Simulation summary

* TlMgF5 (C2/c): r²SCAN convex hull distance ΔE_hull 23 meV atom⁻¹, cohesive energy Ec 3.94 eV/atom, volumetric mass density 5.53 g/cm³, ΔEf with SOC -2.748 eV/atom
* C14H10CdN2O5 (P2/c): r²SCAN+rVV10 convex hull distance ΔE_hull 224 meV atom⁻¹, cohesive energy Ec 5.20 eV/atom, volumetric mass density 2.12 g/cm³
* TcRbO2F4 (P-421m): r²SCAN+rVV10 convex hull distance ΔE_hull 12 meV atom⁻¹, cohesive energy Ec 4.33 eV/atom, volumetric mass density 3.22 g/cm³
* CsGa3 (I-4m2): r²SCAN convex hull distance ΔE_hull 0.0 meV atom⁻¹, cohesive energy Ec 2.53 eV/atom, volumetric mass density 5.46 g/cm³